Calculated properties

Crystal, Space group, Theory, Result
half-Heusler ZrPdPb, "F-43m, cubic", EAM (force field), volume of the conventional unit cell (12 atoms) 310.6 Å³
Cs2PbCl2I2, I4/mmm, optB88-vdW, cell volume (Z = 2) 592.5 Å³
Li4Br3Cl, Pm-3m, DFT (r2SCAN), cell volume 157.3 Å³; number of atoms in the cell 8
Pd4Cu3Al2, "P-3m1, trigonal", DFT (r2SCAN), unit cell volume 120.3 Å³; number of formula units Z 1